Computed values

Calculations on orthorhombic Li2NdReN4 (#31) with r2SCAN meta-GGA (remark: 4f levels left out) yield a theoretical bandgap energy of 2.59 eV. Calculations on the (1 0 0) facet of monoclinic TiAl6 (#12) (film 9.5 angstroms in thickness) with HSEsol yield a theoretical bandgap energy of 0.00 eV. With r2SCAN+rVV10, we obtain for rhombohedral CsBiSeS (#160) a theoretical bandgap energy of 1.48 eV. Calculations on ReSTe (F-43m) (+1.5% uniaxial strain along [110]) with HSE06 hybrid DFT yield a theoretical bandgap energy of 0.43 eV. Calculations on LaSiP3 (Pna21) with HSE06 hybrid DFT yield a theoretical bandgap energy of 1.11 eV. Calculations on Fr2NaCmF6 (Fm-3m) with r2SCAN meta-GGA yield a theoretical bandgap energy of 4.45 eV. Calculations on MgIn2SeSTe2 (P1) with HSE06 hybrid DFT yield a theoretical bandgap energy of 1.92 eV. Calculations on monoclinic PbCdO2 (#15) with G0W0 with spin-orbit coupling yield a theoretical bandgap energy of 2.61 eV.